| crystal | symmetry | functional | cell volume V [Å³] | number of formula units Z |
|---|---|---|---|---|
| ErTmAu2 | Fm-3m | DFT (PBE) | 361.0 | 4 |